First-principles data

1. PbFrI2Br in P4/mmm, no. 123: r²SCAN+rVV10 average Bader volume per Fr atom 51.1 Å³, average Bader volume per Pb atom 24.8 Å³, average Bader volume per I atom 54.7 Å³, average Bader volume per Br atom 44.9 Å³